First-principles data

compound & symmetry & system & functional & result \\
\hline
Li2MoO3(TeO3) & P21/c & - & r²SCAN & cell parameter a 5.378 Å; lattice parameter b 13.071 Å; unit-cell parameter c 8.437 Å; β angle 124.49 degrees \\
Sr2Ag4In3Ga & P-4m2 & - & r²SCAN & spectral reflectance R(λ) at 450 nm 63 %; spectral reflectance R(λ) at 550 nm 77 %; spectral reflectance R(λ) at 633 nm 79 %; spectral reflectance R(λ) at 650 nm 80 % \\
Rh12Ir3Pt intermetallic & P4/mmm & - & r²SCAN & spectral reflectance R(λ) at 450 nm 77 %; spectral reflectance R(λ) at 550 nm 81 %; spectral reflectance R(λ) at 633 nm 81 %; spectral reflectance R(λ) at 650 nm 81 % \\
potassium barium tin iodide K2BaSnI6 & R3 & +1.6% axial strain in the [11-20] direction & HSE06 & volume 49.8 Å^3/atom \\
BaMo4O8(PO4)2 & I-42m & Nb substituting for Mo & r²SCAN with HSE06 band edges & (+/0) charge transition level above the VBM 0.99 eV; (+/0) charge transition level below the CBM 2.23 eV; (0/-) charge transition level above the VBM 2.24 eV; (0/-) charge transition level below the CBM 0.98 eV \\
Ti-terminated tetragonal perovskite-type PbTiO3(100)–TiN(001) interface & - & - & r²SCAN+rVV10 with HSE06 band edges & n-SBH 0.46 eV \\
PdCuGa & C2/m & - & r²SCAN & principal EFG component Vzz at the Pd site -3.96 ×10²¹ V/m²; (Vxx − Vyy)/Vzz at the Pd site 0.79; magnitude of e²qQ/h at the Pd site 63.1 MHz; Pd NQR frequency ν_NQR (highest line) 17.3 MHz; principal EFG component Vzz at the Cu site -1.73 ×10²¹ V/m²; (Vxx − Vyy)/Vzz at the Cu site 0.10 \\
ordered Mg0.2Hg0.4Cd0.4Se & I-4m2 & - & r²SCAN+rVV10 & dω/dP of the highest-frequency phonon 6.2 cm-1/GPa; mode Grüneisen parameter γ(ω_max) 1.11; minimum phonon Gruneisen parameter with a low-frequency cutoff of 50 cm-1 -2.0; volumetric elastic modulus 53 GPa \\